Computed values

[r²SCAN] TiHfO4 (space group I-4m2, no. 119) (remark: doubtful: two programs disagree under PBEsol): lattice parameter c = 10.08 Å
[r²SCAN] ZrAg2F6 (space group P-31m, no. 162) (remark: doubtful: two programs disagree under PBEsol): lattice parameter c = 5.245 Å